r2SCAN+rVV10 run on Ge-Sb-Se glass (34 at.% Sb and 32 at.% Se, balance Ge) (remark: a learned potential made the glass) finished: mass density = 5.39 g/cm^3
r²SCAN run on MnO12W6 (space group R-3) finished: ρ = 9.72 g/cm^3, signed distance to the hull of all other phases (positive above) = 65 meV/atom, cohesive energy per atom = 6.46 eV/atom
r²SCAN run on MoN5NbZr (space group P-1) finished: ρ = 5.45 g/cm^3, signed distance to the hull of all other phases (positive above) = 134 meV/atom, cohesive energy per atom = 6.13 eV/atom
r²SCAN run on AgBa3In2 (space group Cmmm) finished: ρ = 5.65 g/cm^3
r2SCAN+U run on Fe2Ni3O24P6Sb (space group R3) finished: ρ = 3.79 g/cm^3
r²SCAN run on AgInMnTe3 (space group Cm) finished: ρ = 5.51 g/cm^3, signed distance to the hull of all other phases (positive above) = 17 meV/atom, cohesive energy per atom = 2.98 eV/atom
HSE06 run on B2PSb (space group I-42d) finished: ρ = 5.054 g/cm^3, average nearest-neighbor distance = 2.042 Å, cell parameter a = 4.879 Å, c-axis length = 9.625 Å, mean Sb-site bond distance (CN = 4) = 2.253 Å
r2SCAN+rVV10 run on FH5NO4PSn (space group Pnma) finished: ρ = 3.22 g/cm^3